At the r²SCAN+rVV10 level, Ti₀.₃Nb₀.₂₇Zr₀.₂₄Si₀.₁₉Ox glass (remark: a learned potential made the glass) shows a clamped-ion relative permittivity of 4.43 and a total static dielectric constant of 19.8.